Simulation summary

According to r2SCAN+rVV10, KNi2Te2 (space group I4/mmm) has a unit cell volume (10 atoms) of 234.4 Å³.

At the PET-OMAD-S (machine-learned potential) level, GaAl5As6 (space group Pmm2) shows a cell volume V of 274.5 Å³ and a number of atoms in the cell of 12.

According to r2SCAN, Co1 Y2 Zr1 (space group Pnma) has a cell volume of 383.7 Å³ and a number of formula units Z of 4.

At the PBEsol level, Cd1 Mg1 Se5 Zn3 (space group R3m) shows a unit cell volume (hexagonal axes) of 726.2 Å³ and a number of formula units Z of 3.

According to SCAN+rVV10, double perovskite Ba2LuTaO6 has a volume of the conventional unit cell (Z = 4) of 583.4 Å³.

At the r2SCAN level, Ag2 Mg1 Y1 (space group Fm-3m) shows a cell volume of 337.8 Å³ and a number of atoms in the cell of 16.

According to PET-OMat-S (machine-learned potential), Mg1 Pb1 S1 Se1 (space group Pmm2) has a unit cell volume of 106.7 Å³, a number of atoms in the cell of 4 and a volume per atom of 26.68 Å³.

At the PET-OMat-S (machine-learned potential) level, LaAgO2 (space group P-6m2) shows a unit cell volume of 73.60 Å³ and a number of formula units Z of 1.

According to r2SCAN, Ti7WN8 (space group Fm-3m) has a volume of the conventional unit cell (64 atoms) of 610.6 Å³ and a volume per atom of 9.540 Å³.

At the r2SCAN+rVV10 level, Cu1 Ge1 Sr1 (space group P63/mmc) shows a conventional cell volume (Z = 2) of 138.2 Å³ and a volume per atom of 23.04 Å³.

At the r2SCAN+rVV10 level, Cl6 Rb1 U1 (space group R-3) shows a volume of the conventional unit cell (hexagonal axes) of 699.6 Å³ and a number of formula units Z of 3.

At the PBE level, Bi1 Cd3 P1 (space group Cmme) shows a volume of the conventional unit cell of 549.6 Å³ and a number of atoms in the cell of 20.

According to MACE-MPA-0 (machine-learned potential), Cr3 Rh7 (space group C2/m) (remark: not the ground state) has a unit cell volume (20 atoms) of 275.4 Å³ and a volume per atom of 13.77 Å³.

According to HISS+SOC, ε-TaN (space group P-62m) has a conventional cell volume of 66.83 Å³, a number of atoms in the cell of 6 and a volume per atom of 11.14 Å³.

At the r2SCAN+rVV10 level, S2 Sn1 (space group P63/mmc) shows a unit cell volume (6 atoms) of 136.2 Å³.

According to r2SCAN, Ruddlesden-Popper Sr2SnO4 (space group I4/mmm) has a unit cell volume (14 atoms) of 208.9 Å³.

At the r2SCAN level, Al1 As1 Ca1 O1 (space group P63mc) shows a cell volume of 148.9 Å³, a number of formula units Z of 2 and a volume per atom of 18.61 Å³.

At the r2SCAN level, Nb2 O6 V1 (space group P42/mnm) shows a unit cell volume of 205.7 Å³, a number of atoms in the cell of 18 and a volume per atom of 11.43 Å³.

According to r2SCAN, Nb2RuB2 (space group P4/mnc) has a cell volume (20 atoms) of 237.0 Å³.

According to HSE06, double perovskite NaLaMgWO6 (space group C2/m) has a unit cell volume (40 atoms) of 479.6 Å³.

According to PBEsol, AlB2-type BaGa2 (space group P6/mmm) has a conventional cell volume of 83.35 Å³ and a number of atoms in the cell of 3.

At the r2SCAN level, Al1 C2 Hf4 Ru1 (space group P-6m2) shows a unit-cell volume (Z = 1) of 126.6 Å³.

According to r2SCAN, Ce5 Si3 (space group P63/mcm) has a unit-cell volume of 437.6 Å³, a number of formula units Z of 2 and a volume per atom of 27.35 Å³.

At the PBEsol level, Hf1 O6 Pb2 Ti1 (space group P4/mmm) shows a cell volume V (10 atoms) of 130.0 Å³.

At the r2SCAN level, LuCr2Ge2 (space group I4/mmm) shows a unit cell volume of 174.4 Å³ and a number of atoms in the cell of 10.

According to r2SCAN+rVV10, D022 NbAl3 has a unit cell volume of 125.5 Å³, a number of atoms in the cell of 8 and a volume per atom of 15.69 Å³.

According to HISS, NbFe4 (space group I4/mmm) (remark: doubtful: it relaxed to a cell whose proportions differ from the given one's by over 8%) has a cell volume of 143.0 Å³ and a number of formula units Z of 2.

According to PBEsol, Al2 B1 In3 N6 (space group Cm) has a cell volume of 287.3 Å³, a number of formula units Z of 2 and a volume per atom of 11.97 Å³.

At the PBEsol level, Ti1 W2 (space group I4/mmm) shows a unit cell volume of 93.61 Å³, a number of atoms in the cell of 6 and a volume per atom of 15.60 Å³.

At the PBEsol level, Ag1 Sn2 (space group Fm-3m) shows a cell volume V (Z = 4) of 297.9 Å³.

At the r2SCAN level, N4 O2 Ti9 (space group C2/m) shows a unit cell volume of 337.8 Å³, a number of formula units Z of 2 and a volume per atom of 11.26 Å³.

At the PBEsol level, In2SeS (space group P2/m) (remark: doubtful: it relaxed to a cell whose proportions differ from the given one's by over 8%) shows a volume of the unit cell of 194.5 Å³ and a number of formula units Z of 2.